DFT results

| Compound | Space group | Functional | Result |
|---|---|---|---|
| TiIr2 | Cmmm | PET-OMat-S (machine-learned potential) | volume of the unit cell 177.3 Å³; number of formula units Z 4 |
| Co5Al | P-62m | SevenNet-0 (machine-learned potential) | unit cell volume (6 atoms) 66.94 Å³; volume per atom 11.16 Å³ |
| rhombohedral barium titanium oxide | - | PET-OMat-S+D3(BJ) (machine-learned potential) | unit-cell volume (hexagonal axes, Z = 3) 197.2 Å³ |
| Zn2InNO2 | Cmc21 | PBEsol | unit cell volume 311.6 Å³; number of atoms in the cell 24; volume per atom 12.98 Å³ |
| TaRe2MoP4 | P3m1 | HSE06 | volume of the unit cell 114.5 Å³; number of formula units Z 1 |
| ZnHgTe2 | P-4m2 | Stillinger-Weber (force field) | cell volume (4 atoms) 123.7 Å³; volume per atom 30.92 Å³ |
| Li3Al2 | R-3m | PBE | unit-cell volume (hexagonal axes) 241.7 Å³; number of atoms in the cell 15 |
| C2N2S | Cmce | r²SCAN+D3(BJ) | unit cell volume (Z = 8) 776.5 Å³ |